## SnGeO4 in Pmn21
DFT (PBE) results
conventional cell volume: 137.8 Å³
number of formula units Z: 2

## Pb2P2S7 in C2
DFT (PBEsol) results
conventional cell volume (Z = 2): 525.0 Å³

## SnPd3Te2Se6 in P1
DFT (r2SCAN) results
conventional cell volume (Z = 1): 276.8 Å³

## Cd3HgS3Te in P1
Stillinger-Weber (force field) results
conventional cell volume: 215.6 Å³
number of formula units Z: 1

## LiHgCl3 in C2/m
optB88-vdW results
conventional cell volume (Z = 4): 484.3 Å³

## AuI3 in P21/c
rev-vdW-DF2 results
conventional cell volume: 605.2 Å³
number of formula units Z: 4

## Cr8Ru in I4/mmm
DFT (r2SCAN) results
conventional cell volume: 233.8 Å³
number of atoms in the cell: 18

## IF3 in Cmc21
PET-OMat-S+D3(BJ) (machine-learned potential) results
conventional cell volume: 293.1 Å³
number of formula units Z: 4
volume per atom: 18.32 Å³

## C2ON2 in Cmc21
r2SCAN+rVV10 results
conventional cell volume (20 atoms): 222.4 Å³

## CaVF7 in P21/m
DFT (r2SCAN) results
conventional cell volume (18 atoms): 216.4 Å³

## PtPdFe2 in C2/m
DFT (PBEsol) results
conventional cell volume: 107.1 Å³
number of atoms in the cell: 8

## La2TiFeO6 in P4/mmm
SevenNet-l3i5 (machine-learned potential) results
conventional cell volume: 125.1 Å³
number of atoms in the cell: 10

## LuHfC2 in R-3m
DFT (r2SCAN) results
conventional cell volume (hexagonal axes, 12 atoms): 160.8 Å³
volume per atom: 13.40 Å³

## CrFe3N4 in Pc
MACE-MPA-0 (machine-learned potential) results
conventional cell volume (16 atoms): 151.8 Å³
volume per atom: 9.486 Å³

## ordered In0.5Ga0.5Sb in P3m1
PET-OMAD-S+D3(BJ) (machine-learned potential) results
conventional cell volume: 121.5 Å³
number of atoms in the cell: 4

## KInCl3 in P-3
r2SCAN+rVV10 results
conventional cell volume: 578.8 Å³
number of atoms in the cell: 20

## Ta5CoRu5Pt in Imm2
hybrid DFT (HSE06) results
conventional cell volume (24 atoms): 362.9 Å³

## ScLiO2 in P63/mmc
MS0 results
conventional cell volume (Z = 2): 100.3 Å³

## PoCl3F in C2/m
r2SCAN+rVV10 results
conventional cell volume: 538.6 Å³
number of formula units Z: 4

## La2Nb2O7 in Fd-3m
DFT (r2SCAN) results
conventional cell volume: 1214 Å³
number of atoms in the cell: 88

## MgC2 in P42/mnm
DFT (r2SCAN) results
conventional cell volume (Z = 2): 76.45 Å³
volume per atom: 12.74 Å³

## Heusler MnCo2Si
PET-OMat-S (machine-learned potential) results
conventional cell volume (Z = 4): 178.5 Å³

## CaWMnP2 in I-4m2
DFT (r2SCAN) results
remark: doubtful: it relaxed to a cell whose proportions differ from the given one's by over 8%
conventional cell volume: 178.3 Å³
number of atoms in the cell: 10

## Y2Si in R-3m
DFT (PBE) results
conventional cell volume (hexagonal axes, 9 atoms): 267.8 Å³

## CsLi2Cl2F in Cmcm
r2SCAN+rVV10 results
conventional cell volume (24 atoms): 565.4 Å³

## LaHgTc2O8 in P-3m1
r2SCAN+rVV10 results
conventional cell volume: 252.2 Å³
number of atoms in the cell: 12

## Sr2AuGa in Amm2
DFT (PBEsol) results
conventional cell volume: 235.8 Å³
number of atoms in the cell: 8
volume per atom: 29.47 Å³

## ZrO2 in C2/m
hybrid DFT (HSE06) results
conventional cell volume (18 atoms): 266.9 Å³

## Ti8ON7 in Fm-3m
DFT (r2SCAN) results
conventional cell volume (64 atoms): 610.6 Å³

## wolframite-type ZnWO4
MACE-MPA-0 (machine-learned potential) results
conventional cell volume: 139.2 Å³
number of atoms in the cell: 12
volume per atom: 11.60 Å³

## Mg16Sn15GeAs16P16 in C2
HSEsol results
conventional cell volume (128 atoms): 3264 Å³

## MgF2 in Fd-3m
DFT (r2SCAN) results
conventional cell volume (24 atoms): 635.8 Å³
volume per atom: 26.49 Å³